SnGe in F-43m; AM05; unit cell volume 231.5 Å³; number of formula units Z 4
B1 lanthanum antimonide; LDA; unit cell volume 262.2 Å³; number of atoms in the cell 8
Ca4OI6 in P6_3mc, no. 186; r2SCAN+rVV10; unit cell volume 685.5 Å³; number of atoms in the cell 22
LaPrZn6Si4 in P6/mmm; PET-OMat-S (machine-learned potential); unit cell volume 221.1 Å³; number of formula units Z 1; volume per atom 18.42 Å³